[DFT (r2SCAN)] YGa₂Sn (space group P4/mmm): intensity reflection coefficient at 450 nm = 70 %, intensity reflection coefficient at 550 nm = 72 %, intensity reflection coefficient at 633 nm = 70 %, intensity reflection coefficient at 650 nm = 70 %
[DFT (r2SCAN)] KLaTiO₄ (space group P4/nmm), at T = 300 K: 50% quantile of the κ_L-weighted phonon frequency distribution for a 100 nm grain size = 109 cm-1, 90% quantile of the κ_L-weighted phonon frequency distribution for a 100 nm grain size = 394 cm-1
[DD-RSH-CAM] K₂Ca₆Si₄O₁₅ (space group P2/c), N incorporated on the O sublattice (N_O), atomic position 2e: 0, 0.26, 0.25: (-1/0) charge transition level above the VBM = 3.79 eV, (-1/0) charge transition level below the CBM = 4.96 eV
[hybrid DFT (HSE06)] SrCuScSe₃ (space group P2₁/m): optical dielectric constant = 6.65, refraction index = 2.58, birefringence = 0.274, normal-incidence reflectance below the band gap = 0.195, α_e = 22.0 Å³ per formula unit